Calculated properties

Q: What does r2SCAN+rVV10 give for SnHCl3 (P2_1/c, no. 14)?
A: The unit cell volume is 528.2 Å³, the number of formula units Z is 4 and the volume per atom is 26.41 Å³.

Task: estimate the r2SCAN result for langasite-type Ga2Ba3Ge4O14.
Answer: volume of the conventional unit cell 322.0 Å³, number of atoms in the cell 23 and volume per atom 14.00 Å³

Q: What does r2SCAN give for Cr3GeN (P-42_1m, no. 113)?
A: The conventional cell volume is 125.7 Å³ and the number of atoms in the cell is 10.

Task: estimate the PBEsol result for Nb2TaN5 (Cmc2_1, no. 36).
Answer: volume of the unit cell (32 atoms) 404.8 Å³

Q: What does PBEsol give for SnZrPb2O6 (R3m, no. 160)?
A: The unit cell volume (hexagonal axes) is 424.6 Å³, the number of formula units Z is 3 and the volume per atom is 14.15 Å³.

Q: What does HSE06 give for MgBH5 (C2/c, no. 15)?
A: The unit cell volume is 249.4 Å³ and the number of atoms in the cell is 28.

Task: estimate the PBEsol result for In3BN4 (Pm, no. 6).
Answer: cell volume (Z = 2) 203.5 Å³

Task: estimate the r2SCAN result for MnB2 (P6/mmm) (remark: not the ground state; doubtful).
Answer: cell volume 23.97 Å³ and number of atoms in the cell 3

Q: What does PET-OMat-S (machine-learned potential) give for Ag3Au (P6_3/mmc, no. 194)?
A: The cell volume (8 atoms) is 142.9 Å³.

Task: estimate the GFN1-xTB (tight binding) result for NbMo3S8 (P-6m2) (remark: doubtful: it relaxed to a cell whose proportions differ from the given one's by over 8%).
Answer: volume of the conventional unit cell 208.6 Å³ and number of formula units Z 1

Q: What does HSE06 give for CoCN2 (P63/mmc)?
A: The unit cell volume (Z = 2) is 70.72 Å³ and the volume per atom is 8.839 Å³.

Q: What does CHGNet 0.3.0 (machine-learned potential) give for WV2N3 (P3, no. 143)?
A: The cell volume is 120.0 Å³, the number of formula units Z is 2 and the volume per atom is 10.00 Å³.

Task: estimate the LDA result for ZrNiP (P-6m2).
Answer: unit cell volume 42.31 Å³, number of atoms in the cell 3 and volume per atom 14.10 Å³

Task: estimate the r2SCAN result for CuPt-ordered InGaP2 (R3m).
Answer: unit cell volume (hexagonal axes) 275.8 Å³, number of formula units Z 3 and volume per atom 22.98 Å³

Q: What does RPBE give for PbGeSi4 (P3m1)?
A: The unit-cell volume is 147.8 Å³ and the number of atoms in the cell is 6.

Q: What does r2SCAN give for face-centered cubic Ni?
A: The unit cell volume is 42.06 Å³ and the number of atoms in the cell is 4.

Q: What does r2SCAN+rVV10 give for In2TeSe5 (P1)?
A: The unit cell volume is 235.0 Å³, the number of formula units Z is 1 and the volume per atom is 29.37 Å³.

Task: estimate the r2SCAN+D3(BJ) result for MgGeN2 (P3m1, no. 156).
Answer: unit cell volume (4 atoms) 47.29 Å³

Task: estimate the optPBE-vdW result for TiMoHf2O8 (C222, no. 21).
Answer: unit-cell volume 318.7 Å³ and number of formula units Z 2

Q: What does r2SCAN give for Y5SbBi4 (I4/m, no. 87)?
A: The unit-cell volume (20 atoms) is 624.6 Å³.

Task: estimate the MACE-MPA-0 (machine-learned potential) result for Ir5V (Cmmm, no. 65).
Answer: unit-cell volume 171.3 Å³, number of atoms in the cell 12 and volume per atom 14.27 Å³

Task: estimate the PBEsol result for ZrTa3C4 (P-6m2, no. 187).
Answer: cell volume V 90.50 Å³, number of atoms in the cell 8 and volume per atom 11.31 Å³

Task: estimate the r2SCAN result for Cs2NiSb2 (Imma).
Answer: conventional cell volume 1325 Å³, number of atoms in the cell 20 and volume per atom 66.27 Å³

Q: What does r2SCAN give for YScPt2 (Fm-3m)?
A: The unit cell volume (Z = 4) is 311.6 Å³.

Task: estimate the r2SCAN result for GeAlGaO4 (Cc, no. 9).
Answer: unit cell volume 398.9 Å³, number of formula units Z 4 and volume per atom 14.25 Å³

Task: estimate the r2SCAN result for Sc8K3S12 (P2/m, no. 10).
Answer: cell volume (23 atoms) 506.7 Å³

Q: What does r2SCAN give for MgPtSn (P42/mmc)?
A: The volume of the conventional unit cell is 250.2 Å³ and the number of atoms in the cell is 12.

Q: What does PET-OMAD-S (machine-learned potential) give for YTe (F-43m, no. 216)?
A: The cell volume (8 atoms) is 310.0 Å³ and the volume per atom is 38.74 Å³.

Task: estimate the r2SCAN result for Mn3P (I-4, no. 82).
Answer: cell volume V 419.5 Å³, number of atoms in the cell 32 and volume per atom 13.11 Å³

Task: estimate the LAK result for Pt (Fm-3m, no. 225).
Answer: cell volume (4 atoms) 64.16 Å³

Task: estimate the r2SCAN result for BaBS3 (P2_1/c, no. 14).
Answer: unit cell volume 519.0 Å³, number of formula units Z 4 and volume per atom 25.95 Å³

Q: What does LDA give for Zn2PH (P-6m2, no. 187)?
A: The unit-cell volume (4 atoms) is 60.87 Å³.